Simulation summary

crystal & symmetry & functional & result \\
\hline
orthorhombic β-sodium vanadium oxyphosphate & - & r²SCAN+U & avg. spin mag. moment per V (own + induced) 1 μB \\
Cs2CuCl4 (caesium tetrachlorocuprate) & Pnma, no. 62 & r²SCAN+U+rVV10 & avg. spin mag. moment per Cu (own + induced) 1 μB \\
CaFe(SO4)2 & C2/m, no. 12 & r²SCAN+U & avg. spin mag. moment per Fe (own + induced) 4 μB \\
Gd2O2(CN2) (gadolinium oxycarbodiimide) & P-3m1, no. 164 & DFT (r2SCAN) & avg. spin mag. moment per Gd (own + induced) 7 μB \\